Calculated properties

Mg5S4Se (#139), vacancy on the Se sublattice (V_Se) by r2SCAN with HSE06 band edges (remark: further charges may be stable) -> ZPL energy for hole capture by the +1 charge state 1.93 eV, lattice relaxation energy for hole capture by the +1 charge state 0.83 eV, average phonon energy ⟨ħω⟩ for hole trapping at a defect of charge +1 35 meV, lower bound on the electron–phonon coupling strength (Huang–Rhys S) for hole capture at defect charge +1 23.5, classical nonradiative hole-trapping barrier (defect charge +1 before capture) 0.37 eV, luminescence band maximum for radiative capture of a hole by the defect with charge +1 1.10 eV
P2S8Zn3 (#118), F substituting for S (F_S), on the 8i (0.03, 0.24, 0.37) site by r2SCAN with HSE06 band edges -> zero-phonon transition energy for electron capture by the q = 0 defect 1.96 eV, Franck–Condon relaxation energy on electron trapping by the 0 charge state 1.33 eV, average phonon energy for electron capture in charge state 0 36 meV, lower limit on the Huang–Rhys factor for electron capture by a center of charge 0 36.7, classical barrier for nonradiative electron capture in the 0 charge state 0.07 eV
pyrochlore thulium dititanate, Ti self-interstitial (Ti_i) by r2SCAN with HSE06 band edges -> ZPL energy for hole capture by the +3 charge state 3.18 eV, lattice relaxation energy for hole capture by the +3 charge state 0.94 eV, average phonon energy ⟨ħω⟩ for hole trapping at a defect of charge +3 71 meV, lower bound on the electron–phonon coupling strength (Huang–Rhys S) for hole capture at defect charge +3 13.2, luminescence band maximum for radiative capture of a hole by the defect with charge +3 2.24 eV
chalcopyrite BeP2Sn, O substituting for P (O_P) by r2SCAN with HSE06 band edges (remark: further charges may be stable) -> zero-phonon transition energy for electron capture by the q = +1 defect 0.91 eV, classical barrier for nonradiative electron capture in the +1 charge state 0.07 eV
S3Sr2Zn (#62), vacancy on the Zn sublattice (V_Zn) by r2SCAN with HSE06 band edges -> zero-phonon transition energy for electron capture by the q = -1 defect 2.20 eV, Franck–Condon relaxation energy on electron trapping by the -1 charge state 0.62 eV, average phonon energy for electron capture in charge state -1 23 meV, lower limit on the Huang–Rhys factor for electron capture by a center of charge -1 27.0, classical barrier for nonradiative electron capture in the -1 charge state 1.02 eV, peak emission energy Eem for electron capture at charge -1 (if radiative) 1.58 eV
K2(OH)Br (P21/m), H vacancy by r2SCAN with HSE06 band edges (remark: further charges may be stable) -> ZPL energy for hole capture by the -1 charge state 3.45 eV, lattice relaxation energy for hole capture by the -1 charge state 1.04 eV, average phonon energy ⟨ħω⟩ for hole trapping at a defect of charge -1 25 meV, lower bound on the electron–phonon coupling strength (Huang–Rhys S) for hole capture at defect charge -1 41.8, classical nonradiative hole-trapping barrier (defect charge -1 before capture) 1.39 eV, luminescence band maximum for radiative capture of a hole by the defect with charge -1 2.40 eV
Li4O5W (#2), vacancy on the O sublattice (V_O), on the 2i (0.28, 0.01, 0.25) site by r2SCAN with HSE06 band edges (remark: further charges may be stable) -> ZPL energy for hole capture by the +1 charge state 3.77 eV, lattice relaxation energy for hole capture by the +1 charge state 1.34 eV, average phonon energy ⟨ħω⟩ for hole trapping at a defect of charge +1 65 meV, lower bound on the electron–phonon coupling strength (Huang–Rhys S) for hole capture at defect charge +1 20.7, classical nonradiative hole-trapping barrier (defect charge +1 before capture) 1.10 eV, luminescence band maximum for radiative capture of a hole by the defect with charge +1 2.43 eV
silver fluorophosphate (#15), vacancy on the Ag sublattice (V_Ag), Wyckoff site 4a, x = 0, y = 0, z = 0 by r2SCAN with HSE06 band edges (remark: further charges may be stable) -> zero-phonon transition energy for electron capture by the q = 0 defect 1.40 eV, Franck–Condon relaxation energy on electron trapping by the 0 charge state 0.80 eV, average phonon energy for electron capture in charge state 0 55 meV, classical barrier for nonradiative electron capture in the 0 charge state 0.11 eV, peak emission energy Eem for electron capture at charge 0 (if radiative) 0.60 eV, FWHM at room temperature of the luminescence from electron capture by a centre of charge 0 0.56 eV
In2S3 (I41/amd), Zn on In's site, site 8e at 0 0.25 0.2 by r2SCAN with HSE06 band edges -> zero-phonon transition energy for electron capture by the q = 0 defect 1.32 eV, Franck–Condon relaxation energy on electron trapping by the 0 charge state 0.76 eV, average phonon energy for electron capture in charge state 0 25 meV, lower limit on the Huang–Rhys factor for electron capture by a center of charge 0 29.9, classical barrier for nonradiative electron capture in the 0 charge state 0.11 eV, peak emission energy Eem for electron capture at charge 0 (if radiative) 0.56 eV
Mg6O8Ti (#225), Mg self-interstitial (Mg_i) by r2SCAN with HSE06 band edges (remark: further charges may be stable) -> ZPL energy for hole capture by the +1 charge state 3.79 eV, lattice relaxation energy for hole capture by the +1 charge state 0.97 eV, average phonon energy ⟨ħω⟩ for hole trapping at a defect of charge +1 77 meV, lower bound on the electron–phonon coupling strength (Huang–Rhys S) for hole capture at defect charge +1 12.5, classical nonradiative hole-trapping barrier (defect charge +1 before capture) 2.05 eV, luminescence band maximum for radiative capture of a hole by the defect with charge +1 2.82 eV
K2NiF4-type C2S, Al substituting for Si (Al_Si) by r2SCAN with HSE06 band edges (remark: further charges may be stable) -> zero-phonon transition energy for electron capture by the q = 0 defect 5.32 eV, Franck–Condon relaxation energy on electron trapping by the 0 charge state 0.99 eV, average phonon energy for electron capture in charge state 0 72 meV, lower limit on the Huang–Rhys factor for electron capture by a center of charge 0 13.8, classical barrier for nonradiative electron capture in the 0 charge state 4.75 eV, peak emission energy Eem for electron capture at charge 0 (if radiative) 4.33 eV
Cl6Cs2LiSc (#166), Li self-interstitial (Li_i) by r2SCAN+rVV10 with HSE06 band edges (remark: further charges may be stable) -> ZPL energy for hole capture by the 0 charge state 4.03 eV, lattice relaxation energy for hole capture by the 0 charge state 0.81 eV, average phonon energy ⟨ħω⟩ for hole trapping at a defect of charge 0 36 meV, lower bound on the electron–phonon coupling strength (Huang–Rhys S) for hole capture at defect charge 0 22.7, classical nonradiative hole-trapping barrier (defect charge 0 before capture) 3.19 eV, luminescence band maximum for radiative capture of a hole by the defect with charge 0 3.22 eV